Compound	Symmetry	Functional	Remark	Result
Ta2SiGe	P2/m	r²SCAN+SOC	-	unit cell volume (4 atoms) 64.51 Å³
CdSnSe	P3m1	DFT-PBEsol	-	unit cell volume (Z = 1) 74.64 Å³; volume per atom 24.88 Å³
chromium(III) fluoride	R-3c	DFT-r2SCAN	-	unit cell volume (hexagonal axes, Z = 6) 280.8 Å³
Cu2NiO4	C2/m	r²SCAN+U	-	unit cell volume (28 atoms) 303.8 Å³
CuInCr4S8	F-43m	DFT-r2SCAN	-	unit cell volume (56 atoms) 1022 Å³
gallium nitride	-	DFT-PBEsol	-	unit cell volume (Z = 2) 45.44 Å³
SrCaZn4P4	C2/m	r²SCAN+D3(BJ)-ATM	-	unit cell volume (20 atoms) 389.7 Å³; volume per atom 19.48 Å³
titanium orthosilicate	P2	rigid-ion Morse (force field)	-	unit cell volume (Z = 3) 279.7 Å³
Hf5MnZn4	P4/mmm	DFT-r2SCAN	-	unit cell volume 172.6 Å³; number of atoms in the cell 10
Al5BN6	P-62m	rVV10	-	unit cell volume 151.2 Å³; number of formula units Z 1
MgSn2O3	P3m1	CHGNet 0.3.0 (machine-learned potential)	-	unit cell volume 104.7 Å³; number of atoms in the cell 6
FeIrP	F-43m	DFT-r2SCAN	-	unit cell volume (12 atoms) 160.2 Å³; volume per atom 13.35 Å³
Li4ScNbN4	P2/m	PET-MAD-S 1.6 (machine-learned potential)	-	unit cell volume 94.92 Å³; number of formula units Z 1
GdPt	Pnma	DFT-r2SCAN	-	unit cell volume 180.7 Å³; number of formula units Z 4
MgWO4	C2/m	DFT-PBE	-	unit cell volume 478.1 Å³; number of formula units Z 4
Cs2NaLaF6	I4/m	DFT-PBEsol	-	unit cell volume (20 atoms) 391.6 Å³
Re3TcGa2Al2Si4	P4mm	DFT-r2SCAN	-	unit cell volume (12 atoms) 162.0 Å³
LiAgMn2O5	C2/m	DFT-PBEsol	-	unit cell volume 418.0 Å³; number of formula units Z 4
W2MoReS8	Imm2	GFN1-xTB (tight binding)	doubtful: it relaxed to a cell whose proportions differ from the given one's by over 8%	unit cell volume (24 atoms) 414.0 Å³; volume per atom 17.25 Å³
Cu2CrO5	C2/c	DFT-r2SCAN	-	unit cell volume 364.5 Å³; number of atoms in the cell 32
ZrTi2C	R-3m	DFT-r2SCAN	-	unit cell volume (hexagonal axes) 750.2 Å³; number of atoms in the cell 48
BaSrPbHfO6	F-43m	DFT-PBEsol	-	unit cell volume 585.3 Å³; number of formula units Z 4; volume per atom 14.63 Å³
TaNbMoP3	Cm	DFT-r2SCAN	-	unit cell volume 184.7 Å³; number of atoms in the cell 12
ThNiAuGaAl	P4/nmm	DFT-r2SCAN	-	unit cell volume 184.0 Å³; number of atoms in the cell 10; volume per atom 18.40 Å³